Computed values

r2SCAN gives IO6RaTl (P312) a valence-band hole effective mass within the ab plane of 9.3 mₑ and a hole effective mass along c of 7.7 mₑ. r2SCAN gives BLiO3Zn (P-1) a m_h* at 8° from [1−10] of 1.8 mₑ and a m_h* at 8° from [111] of 2.2 mₑ. r2SCAN+U predicts that Na2Mn2PdO6 (C2/m) has a m_h* (3° from a) of 4.5 mₑ, a hole effective mass along the b axis of 20 mₑ and an effective hole mass along a direction tilted 3° from the normal to the a–b plane of 24 mₑ. r2SCAN predicts that orthorhombic LaGaO3 (Pnma) has a hole eff. mass (a direction) of 1.9 mₑ, a hole effective mass along c of 2.1 mₑ and a hole effective mass along the b axis of 2.4 mₑ. r2SCAN+U+rVV10 gives Cl6HMoTl (P1) a hole effective mass along c of 1.6 mₑ, a m_h* at 17° from [110] of 9.2 mₑ and a m_h* at 5° from [1−10] of 24 mₑ. r2SCAN+rVV10 gives Y2In3NpTe6 (C2/m) an effective hole mass along a direction tilted 5° from the normal to the a–b plane of 0.17 mₑ, a hole effective mass along the b axis of 0.26 mₑ and a m_h* (5° from a) of 0.30 mₑ. r2SCAN+rVV10 predicts that AsCeNSn (R-3m) has a valence-band hole effective mass within the ab plane of 2.5 mₑ and a hole effective mass along c of 0.81 mₑ. r2SCAN gives N8PuSr3Th3 (R-3m) a valence-band hole effective mass within the ab plane of 2.7 mₑ and a hole effective mass along c of 5.5 mₑ. r2SCAN+rVV10 predicts that Ag2Cl3Rb (Immm) has a hole effective mass along the b axis of 0.43 mₑ, a hole eff. mass (a direction) of 5.8 mₑ and a hole effective mass along c of 32 mₑ. r2SCAN gives AsBePSn (Cc) a hole effective mass along a* of 0.14 mₑ, a hole effective mass along the b axis of 0.76 mₑ and a hole effective mass along c of 0.95 mₑ. r2SCAN+rVV10 predicts that C8H6N2O (P21/c) has a hole eff. mass (a direction) of 9.3 mₑ and an out-of-plane hole effective mass (⊥ ab) of 16 mₑ. r2SCAN+rVV10 gives AsAuNaRb (P21/m) a hole effective mass along the b axis of 0.52 mₑ, a hole effective mass at 18° from the c axis of 1.9 mₑ and a valence-band hole effective mass at an angle of 18° to the reciprocal axis a* of 2.5 mₑ. r2SCAN predicts that CdIrO6Sr2 (C2/m) has an effective hole mass along a direction tilted 23° from the normal to the a–b plane of 1.9 mₑ, a hole effective mass along the b axis of 2.0 mₑ and a m_h* at 3° from [10−1] of 2.9 mₑ. r2SCAN+rVV10 predicts that BrClHPr (R3m) has a valence-band hole effective mass within the ab plane of 1.8 mₑ and a hole effective mass along c of 1.6 mₑ. r2SCAN+rVV10 predicts that C4H8N2O (P21/c) has a hole effective mass along the b axis of 3.9 mₑ, a m_h* (10° from a) of 4.2 mₑ and an effective hole mass along a direction tilted 10° from the normal to the a–b plane of 10 mₑ. r2SCAN+rVV10 gives CsFK2Te (P4/mmm) a valence-band hole effective mass within the ab plane of 0.75 mₑ and a hole effective mass along c of 11 mₑ. r2SCAN+rVV10 predicts that NSSb (P21/c) has a hole effective mass along c of 0.46 mₑ, a hole effective mass along the b axis of 0.56 mₑ and a hole effective mass along a* of 14 mₑ. r2SCAN+rVV10 predicts that Rb2TlInSe4 (I-4) has a valence-band hole effective mass within the ab plane of 1.1 mₑ and a hole effective mass along c of 0.38 mₑ. r2SCAN predicts that O4PZr (Cm) has a hole effective mass at 8° from the c axis of 1.4 mₑ, a hole effective mass along the b axis of 5.9 mₑ and a valence-band hole effective mass at an angle of 8° to the reciprocal axis a* of 7.7 mₑ. r2SCAN+rVV10 predicts that C12H16O5 (P-1) has an effective mass of holes at 2° to the b-axis of 0.92 mₑ and an effective hole mass along a direction tilted 12° from the normal to the a–b plane of 18 mₑ. r2SCAN+rVV10 gives C12H8CuI2N2O4 (P21/c) a valence-band hole effective mass at an angle of 3° to the reciprocal axis a* of 12 mₑ and a hole effective mass at 3° from the c axis of 36 mₑ. r2SCAN+rVV10 gives α-Br8Nb3 a valence-band hole effective mass within the ab plane of 7.9 mₑ and a hole effective mass along c of 16 mₑ. r2SCAN+rVV10 gives YMgInCl6 (P-31c) a valence-band hole effective mass within the ab plane of 1.3 mₑ and a hole effective mass along c of 0.70 mₑ. r2SCAN+rVV10 predicts that C2H8NO5P (P21/c) has a hole effective mass along the b axis of 4.6 mₑ and a hole effective mass along [101] of 21 mₑ.